DFT results

[r2SCAN+rVV10] C14H24FeKN8 in I4/m: total magnetic moment = 1.00 μB per formula unit
[r²SCAN] AcNi2As2 in Pnma: total spin moment = 0.00 μB per formula unit
[r2SCAN+rVV10] OsK2Cl4F2 in I4/mmm: magnetic moment = 0.00 μB/formula unit
[GGA-PBE] Fe2PtNi in P2/m (remark: another spin order may be lower): total magnetic moment per formula unit = 6.41 μB
[vdW-DF] CoCu6 in C2/m (remark: another spin order may be lower): net magnetic moment = 1.36 μB/formula unit
[GGA-PBE] RuCsO4 in I4_1/a: total spin moment per formula unit = 1.00 μB
[HSE06] Ba3Si4P6 in P2_1/m: total spin moment = 0.00 μB/formula unit
[r2SCAN+rVV10] ReCs2Br2Cl4 in I4/mmm: magnetic moment per formula unit = 0.00 μB
[GGA-PBEsol] AlLi3F6 in R-3: magnetic moment = 0.00 μB/formula unit
[r2SCAN+rVV10] AlCo3Mn2 in Cmmm: total magnetic moment = 8.07 μB/formula unit
[PBE+U] VCoSr2O6 in Cm (remark: another spin order may be lower): total magnetic moment = 4.0 μB/formula unit
[r²SCAN] Sc5Au4Sn in P4/mmm: net moment per formula unit = 0.31 μB
[MS-B86bl] CoPt2 in I4/mmm: total spin moment per formula unit = 2.50 μB
[r²SCAN] RhMg2H6 in Fm-3m: net moment per formula unit = 0.00 μB
[r²SCAN] Cu17Pu2 in R-3m (remark: the magnetic order is undecided): magnetic moment = 11.25 μB/formula unit
[vdW-DF-C09] MnPtNi6 in P4/mmm (remark: another spin order may be lower): total spin moment = 6.16 μB per formula unit
[r²SCAN] Mn4B3N in P-6m2: magnetic moment = 0.02 μB per formula unit
[r²SCAN] PtCaB in P-6m2: net moment = 0.00 μB/formula unit
[r2SCAN+rVV10] TiIrCoCu in F-43m (remark: another spin order may be lower): magnetic moment = 0.87 μB per formula unit
[r2SCAN+U] In8FeMn3Cu4O20 in Pmm2: magnetic moment per formula unit = 0.00 μB
[r2SCAN+U+rVV10] CuVO(SeO3)2 in P21/c: total spin moment = 0.00 μB/formula unit
[r2SCAN+U] KGe2V3O9 in Cmcm (remark: the magnetic order is undecided): magnetic moment = 0.00 μB per formula unit
[r²SCAN] LiMgGeSe3 in P-31m: total spin moment per formula unit = 0.00 μB
[r2SCAN+rVV10] Pb2BF7 in R-3m: total magnetic moment = 0.00 μB per formula unit
[LDA (VWN)] CrNbC2 in P4/mmm (remark: another spin order may be lower): net magnetic moment = 1.65 μB per formula unit
[r2SCAN+rVV10] Ca5HgBi3 in P63/mcm: net moment per formula unit = 0.00 μB
[r2SCAN+rVV10] Ce2LaCs3Te6 in C2/m: net moment per formula unit = 0.00 μB
[LDA] ZnGd in Pm-3m: total magnetic moment = 7.30 μB/formula unit
[r²SCAN] FeNaSiBO6 in P2_1 (remark: the magnetic order is undecided): magnetic moment = 4.0 μB per formula unit
[LDA] WVTi2 in Fm-3m: net magnetic moment = 0.00 μB/formula unit
[WC] NiMo3V4 in P4/mmm: total magnetic moment per formula unit = 0.01 μ_B
[r²SCAN] Mn2ThH6 in Imm2: total magnetic moment per formula unit = 0.00 μB